compound & symmetry & method & width of the energy range where the principal components of Re ε differ in sign [eV] & interband ε$_2$ averaged over 800–2500 nm \\
\hline
Ti2Rh9Pd & P4/mmm & DFT-r2SCAN & 0.00 & 82 \\
scandium gallium germanide Sc$_5$GaGe$_2$ & I4/mcm, no. 140 & DFT-r2SCAN & 0.00 & 33 \\
In$_2$Sn intermetallic & I4/mmm, no. 139 & DFT-r2SCAN & 0.00 & 75 \\
Sr2RhIr3Si4 & P-4m2 & DFT-r2SCAN & 0.00 & 41 \\